Computed values

compound	symmetry	theory	remark	result
KPSr	P63/mmc	LAK	-	cell volume (Z = 2) 169.6 Å³; volume per atom 28.26 Å³
LiPd2Au9	P-3m1	OFR2	-	cell volume V 196.1 Å³; number of formula units Z 1
As2GeSn	R3m	LDA	-	cell volume V (hexagonal axes) 336.1 Å³; number of atoms in the cell 12
W2Pt2Se5Te3	P3m1	r2SCAN+rVV10	-	volume of the conventional unit cell 282.0 Å³; number of formula units Z 1
Al2Cu3InO6	C2/m	PBEsol	-	unit-cell volume 266.0 Å³; number of formula units Z 2
GeSi3TaTi	C2	PBE	-	cell volume V 178.4 Å³; number of atoms in the cell 12
Cu7Ni2Te12	P-31m	r2SCAN+rVV10	-	unit-cell volume (21 atoms) 450.7 Å³; volume per atom 21.46 Å³
AgPd8Te2	C2/m	r2SCAN	-	volume of the conventional unit cell 372.9 Å³; number of formula units Z 2
Al2CNTi4	P-3m1	PBEsol	-	volume of the conventional unit cell (8 atoms) 106.0 Å³
Cd2SeTe	F-43m	PBEsol	-	unit cell volume 1995 Å³; number of formula units Z 16
BiNb3Te3	P63/m	r2SCAN+rVV10	-	unit cell volume (Z = 2) 368.9 Å³
BaLa2O4	Fd-3m	r2SCAN	-	unit cell volume (Z = 8) 1155 Å³
elpasolite Cs2NaLuCl6	Fm-3m	PBEsol	-	cell volume (40 atoms) 1182 Å³; volume per atom 29.56 Å³
F4FeLi2	P-42m	r2SCAN+U	-	unit-cell volume 87.71 Å³; number of atoms in the cell 7
Ru2ScTa	Fm-3m	PBEsol	-	volume of the unit cell 248.6 Å³; number of formula units Z 4
AlCu3	R-3m	r2SCAN	-	volume of the unit cell (hexagonal axes) 148.3 Å³; number of atoms in the cell 12; volume per atom 12.36 Å³
Ca2AgAuAs2	P-6m2	r2SCAN	-	unit cell volume (Z = 1) 134.5 Å³
C8O2Ta9	R-3m	r2SCAN+rVV10	-	volume of the conventional unit cell (hexagonal axes) 640.7 Å³; number of formula units Z 3; volume per atom 11.24 Å³
BaCaZr2O6	Amm2	MACE-MPA-0 (machine-learned potential)	-	volume of the unit cell 301.8 Å³; number of atoms in the cell 20; volume per atom 15.09 Å³
C2NbV	R-3m	PBE	-	unit cell volume (hexagonal axes, Z = 3) 122.8 Å³
InGaN2	R3m	PBE	-	volume of the conventional unit cell (hexagonal axes) 169.9 Å³; number of formula units Z 3
Hf4TaTi	Amm2	PET-OMat-S (machine-learned potential)	-	unit-cell volume 249.5 Å³; number of atoms in the cell 12
RuAg3	P-6m2	BEEF-vdW	doubtful	volume of the conventional unit cell (4 atoms) 68.93 Å³
BaHgS2	Pmc21	PBE	-	volume of the unit cell (Z = 4) 462.7 Å³; volume per atom 28.92 Å³
GaInSbAs	Pmm2	r2SCAN	-	volume of the unit cell (4 atoms) 114.8 Å³
Ag2HgO4	I41/a	MACE-MPA-0 (machine-learned potential)	-	conventional cell volume (Z = 4) 380.4 Å³
SeSn2Te	P4/mmm	PBEsol	-	conventional cell volume 114.7 Å³; number of formula units Z 1
α-Cr	-	PBEsol	-	unit cell volume (2 atoms) 22.24 Å³
Cl6CsSb	C2/c	r2SCAN+rVV10	-	conventional cell volume 924.2 Å³; number of atoms in the cell 32; volume per atom 28.88 Å³
Ag2HgSiSe3S	Cm	r2SCAN+rVV10	-	unit-cell volume (Z = 2) 387.8 Å³; volume per atom 24.24 Å³
Mg3S2SeTe3Zn3	Cm	r2SCAN	-	cell volume V (24 atoms) 633.3 Å³; volume per atom 26.39 Å³
ZnO	P63/mmc	LDA	-	unit cell volume (Z = 2) 52.12 Å³